When Mg<sub>2</sub>HgZnTe<sub>4</sub> (C2) is calculated with PBE, the cell volume V is 539.5 Å³, the number of formula units Z is 2 and the volume per atom is 33.72 Å³.
We ran vdW-DF3-opt1 on SrMgAl<sub>3</sub> (I-4m2) and found that its cell volume V (10 atoms) is 230.4 Å³ and its volume per atom is 23.04 Å³.
When defect chalcopyrite CdAl2Te4 (I-4) is calculated with HSE06+D3, the cell volume V is 429.5 Å³, the number of atoms in the cell is 14 and the volume per atom is 30.68 Å³.
When TlBiSn<sub>6</sub>Te<sub>8</sub> (Fm-3m) is calculated with r2SCAN+rVV10, the cell volume V (Z = 4) is 2074 Å³ and the volume per atom is 32.40 Å³.